Within the Boltzmann equation for a metal (r²SCAN, scaled by Ziman's formula, with PBEsol's spin-orbit correction), TaGe2 [P6222] is found to have a phonon-limited resistivity at 77 K by Ziman's formula of 6.86 μΩ cm.